revTPSS run on orthorhombic intermetallic Fe2IrBe (space group Imma, orthorhombic) finished: total magnetic moment per atom = 1.2 μ_B/atom
HSE run on tetragonal AsBa2Cs2P (space group P4mm, tetragonal) finished: K0 = 16 GPa
r2SCAN+rVV10 with HSE06 band edges run on orthorhombic thallium silver telluride (TlAgTe) (space group Pnma, orthorhombic), substitutional Pb impurity at the Tl site finished: (1+/0) CTL above the VBM = 1.08 eV, (1+/0) CTL below the CBM = 0.00 eV
r²SCAN run on Pt2AlCrO8 (space group Immm) finished: Vzz at the Al nucleus = 0.94 ×10²¹ V/m², asymmetry parameter η of the Al EFG tensor = 0.89, Al quadrupolar coupling constant CQ (absolute value) = 3.34 MHz, highest NQR transition frequency for Al = 0.898 MHz, Vzz at the Cr nucleus = -6.56 ×10²¹ V/m², asymmetry parameter η of the Cr EFG tensor = 0.34
LAK run on tetragonal intermetallic Cu2InAuSn2 (space group P-4m2, tetragonal) finished: DOS near EF (about ±0.4 eV) = 0.300 states/eV per atom
r²SCAN run on hexagonal iron nickel phosphide (Fe6NiP4) (space group P-6m2, hexagonal) finished: mean Bader effective charge QB of Fe = 0.43 e, mean Bader effective charge QB of Ni = 0.34 e, mean Bader effective charge QB of P = -0.73 e
r2SCAN+rVV10 run on Ag3NbSe4 (space group P-43m) finished: formation energy relative to the convex hull = 23 meV per atom, E_coh = 3.82 eV/atom, D_calc = 5.29 g/cm^3
r²SCAN run on La2Ru3Si5 (space group Ibam), 99Ru Mössbauer spectrum finished: average Mössbauer isomer shift (IS) referenced to ruthenium metal = -0.30 mm/s
HSE run on tetragonal AlBaFSi (101) (space group P4/nmm, tetragonal), film thickness 11.5 Å finished: E_vac − E_CBM = 3.7 eV
r²SCAN run on tetragonal intermetallic PtZn8 (space group I4/mmm, tetragonal) finished: volume-normalized absorption cross section of a small nanosphere in water (400–700 nm) = 12 μm²/μm³, volume-normalized absorption cross section of a small nanosphere in water (700–1350 nm) = 2.0 μm²/μm³
r2SCAN with HSE06 band edges run on tetragonal Al3As2CuSe2 (space group P-4m2, tetragonal), vacant As site (remark: further charges may be stable) finished: photoluminescence linewidth at 300 K for recombination of a valence-band hole with the defect in charge state 0 = 0.34 eV
r2SCAN+rVV10 run on monoclinic C17H19NO2 (space group P21, monoclinic) finished: hole effective mass perpendicular to the bc plane = 4.6 m0, mh* along c = 13 m0, m*h,b = 15 m0
HSE run on orthorhombic barium silver oxide (Ba3Ag2O2) (space group Pnma, orthorhombic) finished: calculated band gap = 0.0 eV
GGA-PBEsol run on MoSi2-type Ti2Pd (space group I4/mmm), -1.5% uniaxial strain along [100] finished: minimum optical phonon frequency ω_min at the Γ point (imaginary modes negative) = 157.8 cm⁻¹
rVV10 run on AsSb2S4 (space group R-3m) finished: volume = 24 Å^3/atom
r2SCAN with HSE06 band edges run on Ir–ZnSe(001) interface (remark: this method failed a lab check: a barrier's change between two contacts on one III–V crystal; this method failed a lab check: a barrier's change between two nitrides or other such compounds on Si or Ge) finished: Schottky barrier Φn = 1.57 eV, Schottky barrier Φp = 0.721 eV